First-principles data

HInK$_{2}$O$_{11}$Si$_{4}$ in P2$_{1}$/m was studied in DFT-HSE06, where its theoretical VBM–CBM gap equals 6.0 eV.
Within r2SCAN+rVV10, KSnBrI2 in P21/m is found to have a formation energy of -1.3 eV atom⁻¹.
Within r2SCAN with HSE06 band edges, a Si antisite on the N site in Ca$_{5}$N$_{6}$Si$_{2}$ in C2/m (site 4i at 0.39 0 0.58) is found to have a ZPL energy for electron capture by the 0 charge state of 2.04 eV, a lattice reorganization energy λ (e⁻ capture, initial q = 0) of 0.54 eV, an average phonon energy ⟨ħω⟩ for electron trapping at a defect of charge 0 of 67 meV, a lower bound on the Huang–Rhys factor S for electron capture in charge state 0 of 8.1 and an emission peak energy for radiative electron capture in charge state 0 of 1.50 eV.
Within HSE06 + SOC, positive charge carriers (holes) in AuI$_{3}$Rb in C2/m is found to have a Seebeck coefficient at 900 K and a carrier concentration of 1e+18 cm⁻³ of 57 μV/K, a Seebeck coefficient at 900 K and a carrier concentration of 1e+19 cm⁻³ of 436 μV/K, a Seebeck coefficient at 900 K and a carrier concentration of 1e+20 cm⁻³ of 267 μV/K and a Seebeck coefficient at 900 K and a carrier concentration of 1e+21 cm⁻³ of 85 μV/K.
CoO$_{8}$P$_{2}$Sr in R-3 was studied in r2SCAN+U, where its avg. Bader vol. (Sr) equals 17.5 Å^3, its avg. Bader vol. (Co) equals 6.5 Å^3, its avg. Bader vol. (P) equals 2.8 Å^3 and its avg. Bader vol. (O) equals 13.2 Å^3.
ScO (scandium monoxide) in P6$_{3}$/m was studied in DFT-r2SCAN, where its plasma frequency ω$_{p}$ equals 2.05 eV, its RMS Fermi velocity equals 4.27 ×10⁵ m/s, its electrical resistivity times electron MFP equals 50.5 ×10⁻¹⁶ Ω m², its smallest principal plasma frequency equals 0.89 eV, its ħω_p (max) equals 3.32 eV and its ρ$_{0λ}$ along the best axis equals 19.3 ×10⁻¹⁶ Ω m².
Within HISS, ordered SnS$_{0.25}$Se$_{0.5}$Te$_{0.25}$ in Cmmm is found to have an average volume per atom of 27 A^3/atom.
Within DFT-r2SCAN, AsHgO$_{6}$V in P312 is found to have an occupation n_5d per Hg atom of 9.9, an occupied Hg 5d band centre relative to the VBM of -4.70 eV, an occupation n_3d per V atom of 2.8, an occupied V 3d band centre relative to the VBM of -3.85 eV, an occupation n_4s per As atom of 0.6 and an occupied As 4s band centre relative to the VBM of -9.52 eV.
Within r2SCAN+rVV10, Ir(001) on SiO2(100) (rutile structure) (remark: this method failed a lab check: a work of adhesion's change between two substrates) is found to have a separation work of 0.40 J/m2, a work of adhesion (capped at twice the metal surface energy) of 0.40 J/m2 and an equilibrium contact angle of 153 °.
Within r2SCAN+rVV10, C8H8Cl2N4Zn in Ccce is found to have a phonon free energy F$_{ph}$(50 K) of 191 meV per atom, a phonon free energy F$_{ph}$(100 K) of 189 meV per atom, a phonon free energy F$_{ph}$(200 K) of 183 meV per atom, a phonon free energy F$_{ph}$(298 K) of 172 meV per atom, a phonon free energy F$_{ph}$(600 K) of 117 meV per atom and a phonon free energy F$_{ph}$(1000 K) of 6 meV per atom.
A Ti interstitial in Mg$_{2}$TiO$_{4}$ (magnesium orthotitanate) in P4$_{1}$22 was studied in r2SCAN with HSE06 band edges, where its E(+4/+3) - E$_{VBM}$ equals 3.43 eV, its E$_{CBM}$ - E(+4/+3) equals 1.80 eV, its E(+3/+2) - E$_{VBM}$ equals 3.88 eV and its E$_{CBM}$ - E(+3/+2) equals 1.35 eV.
ordered RuGe$_{0.5}$Sn$_{0.5}$ in P4/mmm was studied in DFT-PBEsol, where its min. optical phonon freq. at Γ (imag. as negative) equals 105.6 1/cm, its e-ph resistivity at 300 K (I ∥ ab) equals 9.109 μΩ cm, its e-ph resistivity at 300 K (I ∥ c) equals 11.85 μΩ cm, its e-ph coupling constant equals 0.272 and its electronic mean free path at T = 300 K equals 19.27 nm.
Within DFT-r2SCAN, ordered Hf$_{0.5}$Zr$_{0.5}$Fe$_{5}$ in Pmmm is found to have a J$_{s}$ of 1.60 T and a spin polarization of the density of states at the Fermi level of -30 %.
Cu$_{7}$Sc$_{3}$Zn$_{2}$ in R-3m was studied in DFT-r2SCAN, where its partial DOS of Sc 3d states at E$_{F}$ per eV and Sc atom equals 1.19, its partial DOS of Cu 3d states at E$_{F}$ per eV and Cu atom equals 0.14 and its partial DOS of Zn 3d states at E$_{F}$ per eV and Zn atom equals 0.014.
CrMg$_{6}$NiO$_{8}$ in P4/mmm was studied in r2SCAN+U, where its shortest Mg–O bond length equals 2.05 Å, its shortest Cr–O bond length equals 2.06 Å and its shortest Ni–O bond length equals 2.12 Å.
Within r2SCAN+U+rVV10, Cl$_{10}$Cs$_{4}$Mn$_{3}$ in I4/mmm is found to have an average electron effective mass of 1.20 m0.
Within r2SCAN+U+rVV10, AlSnNbO6 in P2 (no spin) is found to have an average volume per atom of 11 A^3/atom.
Within DFT-PBEsol, AlTa$_{8}$ in I4/mmm is found to have a min. optical phonon freq. at Γ (imag. as negative) of 62.68 1/cm.
Within DFT-r2SCAN, AlPO4 in P21 is found to have a C11 of 44.4 GPa, a C12 of 10.0 GPa, a C13 of 11.4 GPa, a C22 of 52.1 GPa, a C23 of -7.2 GPa and a C33 of 38.5 GPa.
Within r2SCAN+rVV10, a film of rhombohedral MgPdF$_{6}$(0001) on trigonal SrGeTeO$_{6}$(0001) is found to have an ideal work of separation (W$_{sep}$) of 1.66 J/m2, a closest atomic contact across the interface of 2.17 Å and an interface dipole barrier of 5.60 eV.
melt-quenched amorphous Nb$_{0.5}$La$_{0.35}$Hf$_{0.15}$O$_{2.075}$ was studied in r2SCAN+rVV10 (remark: a learned potential made the glass), where its electronic dielectric constant equals 4.41 and its static permittivity ε$_{s}$ equals 23.9.
A configurationally random alloy of Cr$_{3.75}$Ta$_{1.25}$Si$_{3}$ in I4/mcm was studied in DFT-r2SCAN, where its ΔE$_{mix}$ equals 49.1 meV per atom, its symmetric Margules parameter W equals 0.419 eV per shared site, its D$_{calc}$ equals 7.84 g/cm^3 and its relative excess volume V^E/V$_{Vegard}$ equals 2.6 %.
AlCoRuTa in F-43m was studied in DFT-r2SCAN, where its logarithmic derivative of the magnetic moment with respect to volume equals 1.39 and its inverse volume compressibility equals 227 GPa.
Electrons in γ-InSe in R3m was studied in r2SCAN + SOC, where its highest power factor normalised by the relaxation time at 300 K equals 1.4 ×10¹⁰ W/(m K² s), its highest power factor normalised by the relaxation time at 600 K equals 3.8 ×10¹⁰ W/(m K² s) and its highest power factor normalised by the relaxation time at 900 K equals 14 ×10¹⁰ W/(m K² s).